Q: What does PBEsol+DMFT give for MgCo2AsP (Fmm2) (I4mm order)?
A: The electronic specific-heat coefficient γ is 8.535 mJ/(mol K²).

Task: estimate the PBEsol+DMFT result for Cu2 Pd6 Zn1 (Fmmm, no. 69).
Answer: electronic specific-heat coefficient γ 12.528 mJ/(mol K²)

Q: What does PBEsol+DMFT give for VNi (P4/nmm)?
A: The electronic specific-heat coefficient γ is 4.794 mJ/(mol K²).

Q: What does PBEsol+DMFT give for Hf3Ir3Co3AlIn2 (Imm2)?
A: The electronic specific-heat coefficient γ is 69.95 mJ/(mol K²).

Q: What does PBEsol+DMFT give for Mg2 Rh4 Si1 Zn1 (P4/mmm, no. 123)?
A: The electronic specific-heat coefficient γ is 6.280 mJ/(mol K²).

Task: estimate the PBEsol+DMFT result for Cu1 Ni2 S4 V1 (P-42m, no. 111).
Answer: electronic specific-heat coefficient γ 71.376 mJ/(mol K²)

Q: What does PBEsol+DMFT give for S1 V1 (I4_1md, no. 109)?
A: The electronic specific-heat coefficient γ is 5.950 mJ/(mol K²).

Q: What does PBEsol+DMFT give for a thin film exposing the (111) face of Mo1 W1 (about 7 Å thick)?
A: The electronic specific-heat coefficient γ is 2.690 mJ/(mol K²).

Task: estimate the PBEsol+DMFT result for Br1 I5 Tl2 V1 (I4mm, no. 107) (on the lattice of Cs2VI5Br).
Answer: electronic specific-heat coefficient γ 105.84 mJ/(mol K²)

Task: estimate the PBEsol+DMFT result for Ag4 Bi1 Ni4 (I4/mmm, no. 139).
Answer: electronic specific-heat coefficient γ 57.204 mJ/(mol K²)

Q: What does PBEsol+DMFT give for L10 CoPt (-2.25% biaxial strain in the (001) plane, other dimensions held)?
A: The electronic specific-heat coefficient γ is 27.68 mJ/(mol K²).

Q: What does PBEsol+DMFT give for Mn3 Nb2 Si1 (R-3m, no. 166)?
A: The electronic specific-heat coefficient γ is 60.78 mJ/(mol K²).

Task: estimate the PBEsol+DMFT result for Ge1 Mn4 Si3 (R3, no. 146).
Answer: electronic specific-heat coefficient γ 48.072 mJ/(mol K²)

Q: What does PBEsol+DMFT give for Au5 In2 Ni1 (Pmm2, no. 25)?
A: The electronic specific-heat coefficient γ is 10.632 mJ/(mol K²).

Task: estimate the PBEsol+DMFT result for Hf1 Mo1 Se8 Sn2 (C2/m, no. 12) (-2.25% biaxial strain in the (010) plane, other dimensions held).
Answer: electronic specific-heat coefficient γ 34.52 mJ/(mol K²)

Q: What does PBEsol+DMFT give for C1 La2 Rh1 (Immm, no. 71)?
A: The electronic specific-heat coefficient γ is 8.800 mJ/(mol K²).

Task: estimate the PBEsol+DMFT result for Al1 Co2 Si2 (P-3m1, no. 164) (-1% biaxial strain in the (0001) plane).
Answer: electronic specific-heat coefficient γ 3.785 mJ/(mol K²)

Task: estimate the PBEsol+DMFT result for Co2 Ni3 Pt4 (C2/m, no. 12).
Answer: electronic specific-heat coefficient γ 128.70 mJ/(mol K²)

Task: estimate the PBEsol+DMFT result for Nb9 Ta1 Zr1 (Cm, no. 8).
Answer: electronic specific-heat coefficient γ 47.05 mJ/(mol K²)

Task: estimate the PBEsol+DMFT result for HfTi2AlN (Cmcm).
Answer: electronic specific-heat coefficient γ 6.675 mJ/(mol K²)

Q: What does PBEsol+DMFT give for a (100) slab of Fe1 Hf4 (I4/m, no. 87) (11.5 Å film)?
A: The electronic specific-heat coefficient γ is 15.730 mJ/(mol K²).

Task: estimate the PBEsol+DMFT result for Pt3 Rh1 (Pm-3m, no. 221) (at 4 GPa).
Answer: electronic specific-heat coefficient γ 20.056 mJ/(mol K²)

Task: estimate the PBEsol+DMFT result for Co2 Fe3 Ni1 (C2/m, no. 12) (at 9 GPa).
Answer: electronic specific-heat coefficient γ 76.32 mJ/(mol K²)

Task: estimate the PBEsol+DMFT result for Ni1 Pd1 Sn2 (P4mm, no. 99).
Answer: electronic specific-heat coefficient γ 3.716 mJ/(mol K²)